1. Li₂SnTeO₆ (Pnn2): r2SCAN (remark: signs depend on the cell's orientation) NLO coefficient d32 1.28 pm/V, NLO coefficient d31 -0.67 pm/V, NLO coefficient d33 -0.32 pm/V
2. Ta4Si3 (I4/mmm): r2SCAN density of states within about 0.4 eV of the Fermi energy 0.496 states/eV per atom
3. Na₂LiRuF₆ (P2₁/c): r2SCAN E_form -2.61 eV per atom
4. zinc-blende GaP: r2SCAN implicit (volume expansion) part of the temperature derivative of the energy gap at 300 K 0.02 meV/K, lattice expansion contribution to the zero-point renormalization of the band gap 8 meV, lattice-expansion term of the band-gap renormalisation at 300 K 11 meV